DFT results

Task: estimate the r2SCAN+rVV10 result for Rb2Se5 (space group P212121).
Answer: cell volume V 876.1 Å³ and number of formula units Z 4

Task: estimate the LDA result for orthorhombic As4 Ga3 In2 Sb1 (space group Imm2).
Answer: cell volume V (20 atoms) 508.7 Å³

Q: What does LDA give for orthorhombic O4 Si1 W1 (space group Pnna)?
A: The cell volume V is 293.4 Å³ and the number of atoms in the cell is 24.

Q: What does r2SCAN give for U4ZrTi (space group Pmmm)?
A: The cell volume V (6 atoms) is 116.9 Å³.

Q: What does rVV10 give for triclinic S2 Te4 W3 (space group P1)?
A: The cell volume V (9 atoms) is 219.4 Å³ and the volume per atom is 24.38 Å³.

Q: What does r2SCAN+rVV10 give for trigonal Mo1 Pt1 S2 Te2 (space group P3m1)?
A: The cell volume V (Z = 1) is 129.6 Å³.

Task: estimate the HSE06 result for tetragonal Cd1 Na2 S4 Sn1 (space group I-4).
Answer: cell volume V (16 atoms) 433.0 Å³

Q: What does SOGGA give for orthorhombic Au1 Cu2 Sn1 (space group Amm2)?
A: The cell volume V (16 atoms) is 246.1 Å³ and the volume per atom is 15.38 Å³.

Q: What does rigid-ion Morse (force field) give for monoclinic zinc metastannate (ZnSnO3) (space group C2/m)?
A: The cell volume V (Z = 4) is 253.4 Å³.

Q: What does r2SCAN give for tetragonal Cl5 Sc1 Sr1 (space group I4/mmm)?
A: The cell volume V (28 atoms) is 931.6 Å³.

Task: estimate the PBEsol result for orthorhombic Al2 Au1 Pd1 (space group Pmn21).
Answer: cell volume V (8 atoms) 128.2 Å³ and volume per atom 16.03 Å³

Q: What does r2SCAN+D3(BJ) give for monoclinic C4H4S2 (space group P21)?
A: The cell volume V (20 atoms) is 278.7 Å³.

Q: What does PET-OMat-S (machine-learned potential) give for monoclinic Cr1 Fe2 Mn5 Mo4 (space group C2/m)?
A: The cell volume V (24 atoms) is 297.0 Å³.

Task: estimate the PBEsol result for monoclinic Pa1 Tc2 Y2 (space group C2/c).
Answer: cell volume V 446.8 Å³, number of formula units Z 4 and volume per atom 22.34 Å³

Task: estimate the PBEsol result for MgCd2Se3 (space group Immm).
Answer: cell volume V 261.1 Å³ and number of atoms in the cell 12

Task: estimate the PBEsol result for trigonal Cl6 Mn2 Sr1 (space group P-31m).
Answer: cell volume V 223.8 Å³ and number of formula units Z 1

Q: What does r2SCAN+rVV10 give for rhombohedral Al3 Ga1 Te5 (space group R32)?
A: The cell volume V (hexagonal axes) is 3330 Å³ and the number of formula units Z is 12.

Q: What does OFR2 give for monoclinic Mo5 Ta2 (space group C2/m)?
A: The cell volume V is 224.5 Å³ and the number of atoms in the cell is 14.

Task: estimate the MACE-MPA-0 (machine-learned potential) result for tetragonal Ba2 O6 Ru1 Ta1 (space group P4/mmm).
Answer: cell volume V (10 atoms) 140.2 Å³ and volume per atom 14.02 Å³

Task: estimate the PET-OMat-S (machine-learned potential) result for tetragonal neptunium diantimonide (NpSb2) (space group P4/nmm) (remark: not the ground state).
Answer: cell volume V (Z = 2) 161.2 Å³

Task: estimate the PET-OMat-S (machine-learned potential) result for tetragonal Mo1 Nb1 Ru2 (space group P4mm).
Answer: cell volume V (Z = 1) 63.08 Å³ and volume per atom 15.77 Å³

Task: estimate the HSE06 result for tetragonal potassium oxide (K2O) (space group P42/mnm).
Answer: cell volume V 155.7 Å³ and number of formula units Z 2

Task: estimate the r2SCAN result for rhombohedral Ge1 La2 Pd3 (space group R-3m).
Answer: cell volume V (hexagonal axes) 360.5 Å³, number of formula units Z 3 and volume per atom 20.03 Å³

Task: estimate the r2SCAN result for tetragonal In1 Pt1 Si1 (space group P4/nmm).
Answer: cell volume V (Z = 2) 112.0 Å³ and volume per atom 18.67 Å³

Q: What does r2SCAN give for orthorhombic cesium bifluoride (CsHF2) (space group Immm)?
A: The cell volume V is 170.2 Å³ and the number of atoms in the cell is 8.

Task: estimate the r2SCAN result for tetragonal Gd1 Ni4 P2 (space group P42/mnm).
Answer: cell volume V 180.0 Å³ and number of atoms in the cell 14

Q: What does LDA give for AlB2-type holmium diboride?
A: The cell volume V (3 atoms) is 33.99 Å³.

Q: What does r2SCAN give for orthorhombic Ge3 Lu1 O9 Rb3 (space group C2221)?
A: The cell volume V is 1197 Å³ and the number of formula units Z is 4.

Task: estimate the MACE-MPA-0 (machine-learned potential) result for orthorhombic O4 Pb3 Sr1 (space group Cmmm).
Answer: cell volume V 292.0 Å³, number of formula units Z 2 and volume per atom 18.25 Å³

Q: What does SevenNet-0 (machine-learned potential) give for trigonal Cd3 S2 Te1 (space group P3m1)?
A: The cell volume V is 176.1 Å³, the number of atoms in the cell is 6 and the volume per atom is 29.34 Å³.

Task: estimate the PBEsol result for YInS2 (space group R3m).
Answer: cell volume V (hexagonal axes) 295.2 Å³, number of atoms in the cell 12 and volume per atom 24.60 Å³

Q: What does PBEsol give for rhombohedral F6 In1 Sc1 (space group R-3)?
A: The cell volume V (hexagonal axes, 24 atoms) is 388.5 Å³.